Simulation summary

With MACE-MPA-0 (machine-learned potential), we obtain for TlAsSe₂ (space group No. 160) a cell volume V (hexagonal axes, Z = 3) of 321.3 Å³.